DFT-r2SCAN run on bcc Fe (Im-3m) finished: unit-cell volume (2 atoms) = 23.54 Å³
r2SCANh run on CaHg16Cd15O32 (C2/m, #12) finished: unit-cell volume = 2068 Å³, number of atoms in the cell = 128
PET-OMAD-S (machine-learned potential) run on KSn3P3 (Pnma, #62) finished: unit-cell volume = 737.4 Å³, number of atoms in the cell = 28, volume per atom = 26.34 Å³
DFT-HSE06 run on Hf2Ru (P4/mmm, #123) finished: unit-cell volume = 112.1 Å³, number of formula units Z = 2, volume per atom = 18.69 Å³